Simulation summary

crystal & symmetry & method & result \\
\hline
tantalum monosulfide & P6$_3$/mmc & hybrid DFT (HSE06) & unit cell volume 60.43 Å³; number of atoms in the cell 4; volume per atom 15.11 Å³ \\
Ta$_2$Nb$_6$Co & Immm & DFT (PBEsol) & unit cell volume 300.8 Å³; number of formula units Z 2 \\
Fe$_5$Ni$_2$ & C2/m & DFT (PBEsol) & unit-cell volume (Z = 2) 145.2 Å³ \\
YPd$_3$S$_4$ & Pm$\bar{3}$n & DFT (r2SCAN) & unit cell volume 297.0 Å³; number of formula units Z 2 \\
Ag$_2$AuGaF$_6$ & P2$_1$/c & r2SCAN+rVV10 & unit cell volume 273.6 Å³; number of formula units Z 2 \\
ScGaO3 & P63cm & DFT (r2SCAN) & volume of the conventional unit cell (Z = 6) 326.7 Å³ \\
boron nitride & P6$_3$mc & hybrid DFT (HSE06) & cell volume V (8 atoms) 46.56 Å³ \\
Li$_3$DyEr$_2$Te$_6$ & C2/m & r2SCAN+rVV10 & unit-cell volume 670.8 Å³; number of atoms in the cell 24 \\
HgSiF6 & R-3 & vdW-DF2 & unit cell volume (hexagonal axes) 319.0 Å³; number of atoms in the cell 24 \\
barium indate & C2/m & DFT (PBEsol) & conventional cell volume (18 atoms) 303.8 Å³ \\
Ba$_2$IrC$_6$ & Fm$\bar{3}$m & DFT (r2SCAN) & unit-cell volume (36 atoms) 491.9 Å³ \\
Y$_2$Sc$_2$BiP & I4mm & DFT (r2SCAN) & unit cell volume (12 atoms) 288.5 Å³ \\
PtCuBe4 & F-43m & MS2 & unit cell volume 222.7 Å³; number of atoms in the cell 24 \\
NaLi3(BF4)4 & P2/m & DFT (r2SCAN) & conventional cell volume 256.6 Å³; number of atoms in the cell 24 \\
Te11Se & C2 & PBE+D3(BJ) & cell volume V (Z = 2) 756.1 Å³ \\
IrPd$_{21}$Ge$_8$Te$_6$ & Cm & DFT (r2SCAN) & unit cell volume 1262 Å³; number of formula units Z 2 \\